First-principles data

CaO in P63/mmc, hexagonal, T = 300 K
functional: DFT (r2SCAN)
single-grain lattice thermal conductivity κl (a axis, 100 nm grain): 16 W/(m·K)
b-axis lattice thermal conductivity of a single 100 nm grain: 16 W/(m·K)
phonon thermal conductivity in the c direction inside one 100 nm grain: 35 W/(m·K)

Ac2ZnRhO6 in P21/c, monoclinic
functional: hybrid DFT (HSE06)
largest absolute integrated magnetization in any Rh atomic sphere: 0.58 μB

FeRuIrGe in F-43m, cubic
functional: DFT (r2SCAN)
formation enthalpy: -0.21 eV atom⁻¹

CaH4P2O8 in P-1, triclinic
functional: DFT (r2SCAN)
second-order elastic constant C11: 101 GPa
second-order elastic constant C12: 31.8 GPa
second-order elastic constant C13: 46.2 GPa
second-order elastic constant C22: 71.4 GPa
second-order elastic constant C23: 34.4 GPa
second-order elastic constant C33: 89.4 GPa

ScRh3Zn2 in P-3m1, trigonal
functional: DFT (r2SCAN)
second-order elastic constant C11: 283 GPa
second-order elastic constant C12: 129 GPa
second-order elastic constant C13: 116 GPa
second-order elastic constant C33: 305 GPa
second-order elastic constant C44: 61.8 GPa
second-order elastic constant C14: -14.9 GPa

FeCo7 in Pmmm, orthorhombic
functional: DFT (r2SCAN)
bulk modulus B0: 207 GPa

Ag2MgSnTe4 in I-4, tetragonal, positive charge carriers (holes)
functional: r2SCAN with spin–orbit coupling
remark: The undoped crystal's own electrons and holes change the coefficient by 10 μV/K or more up to 10¹⁸ per cm³ at 600 K and up to 10¹⁹ at 900 K, and the second set's often at heavier doping and lower temperature too. Those values, of which some even have their sign reversed, hang on the gap, and on giving electrons and holes the same relaxation time. r2SCAN usually makes a gap too narrow. HSE06 gives these bands a gap of 0.89 eV
thermopower S with 1e+18 carriers/cm³ at 300 K: 442 μV/K
thermopower S with 1e+19 carriers/cm³ at 300 K: 259 μV/K
thermopower S with 1e+20 carriers/cm³ at 300 K: 113 μV/K
thermopower S with 1e+21 carriers/cm³ at 300 K: 38 μV/K

Gd2ZnGa3 in Cm, monoclinic
functional: DFT (r2SCAN)
(ρλ)_max (worst transport axis): 37.2 ×10⁻¹⁶ Ω m²
transport spin polarization Pt: 36 %

SrCa2Mg in P4mm, tetragonal
functional: DFT (r2SCAN)
density of states at the Fermi level: 1.05 per eV per atom

ZnAs2 in P21/c, monoclinic, As-site O, at (0.07, 0.74, 0.89), Wyckoff 4e, for the growth condition that minimizes the defect's E_f
functional: r2SCAN with HSE06 band edges
E_form (EF at midgap): 2.03 eV

Li2USe3 in Cmmm, orthorhombic
functional: r2SCAN shifted to the HSE06 gap
refractive index in the long-wavelength limit: 2.30
electronic part of the relative permittivity (εel): 5.29
real part of the complex refractive index at 589 nm: 2.45
static electronic birefringence: 0.179
Δn(589 nm): 0.257
photon energy at which the direct absorption coefficient reaches 1 μm⁻¹: 2.50 eV

NaZn2InTe4 in I-42m, tetragonal
functional: hybrid DFT (HSE06)
atomic volume: 33.2 A^3/atom

NH4Li2Be2F7 in Pnma
functional: DFT (r2SCAN)
NN N–H separation: 1.02 Å
NN Be–F separation: 1.53 Å
NN Li–F separation: 1.82 Å

BaGa in R-3m, rhombohedral
functional: DFT (r2SCAN)
lattice parameter a: 4.451 Å
unit-cell parameter c: 27.58 Å
density: 4.361 g/cc
avg. NN distance rNN: 3.031 Å
minimum first-shell coordination distance d_min of Ba: 3.492 Å
d_max from Ba to its first coordination shell: 3.508 Å

Ca2Pd2As in Immm, orthorhombic
functional: DFT (r2SCAN)
remark: metallic, and in good metals electrons carry most of the heat
K/μ: 2.54
longitudinal sound velocity: 4.50 km s⁻¹
shear wave velocity: 2.29 km s⁻¹
Debye-averaged speed of sound: 2.57 km s⁻¹
Debye temp.: 277 K
amorphous limit of the lattice thermal conductivity: 0.67 W/(m·K)

LaRu3B2 in P6/mmm
functional: DFT (r2SCAN)
one-dimensional r.m.s. amplitude of vibration of lanthanum atoms at 298 K: 0.111 Å
one-dimensional r.m.s. amplitude of vibration of ruthenium atoms at 298 K: 0.065 Å
one-dimensional r.m.s. amplitude of vibration of boron atoms at 298 K: 0.075 Å